## CaZn3O4 (Cm)
r2SCAN results
remark: signs depend on the cell's orientation
linear EO (Pockels) coefficient r13: -1.26 pm/V
linear EO (Pockels) coefficient r51: -1.20 pm/V
linear EO (Pockels) coefficient r33: 1.00 pm/V
linear EO (Pockels) coefficient r23: -0.89 pm/V
linear EO (Pockels) coefficient r62: 0.81 pm/V
linear EO (Pockels) coefficient r21: 0.56 pm/V

## La3CuGeSe7 (P63)
r²SCAN and r²SCAN+rVV10 results
remark: signs depend on the cell's orientation
linear EO (Pockels) coefficient r51: 1.00 pm/V
linear EO (Pockels) coefficient r13: 0.84 pm/V
linear EO (Pockels) coefficient r33: -0.23 pm/V
linear EO (Pockels) coefficient r41: -0.16 pm/V

## tetragonal strontium lanthanum telluride SrLa2Te4 (I-42d)
r²SCAN and r²SCAN+rVV10 results
remark: signs depend on the cell's orientation
linear EO (Pockels) coefficient r41: -1.10 pm/V
linear EO (Pockels) coefficient r63: -0.49 pm/V

## orthorhombic SrCaC2O6 (Pmc21)
r2SCAN results
remark: signs depend on the cell's orientation
linear EO (Pockels) coefficient r23: -1.44 pm/V
linear EO (Pockels) coefficient r42: -1.18 pm/V
linear EO (Pockels) coefficient r13: 1.02 pm/V
linear EO (Pockels) coefficient r51: 0.98 pm/V
linear EO (Pockels) coefficient r33: 0.14 pm/V

## tetragonal magnesium cadmium telluride MgCdTe2 (P-4m2)
r²SCAN and r²SCAN+rVV10 results
remark: signs depend on the cell's orientation
linear EO (Pockels) coefficient r51: 3.75 pm/V
linear EO (Pockels) coefficient r13: 3.48 pm/V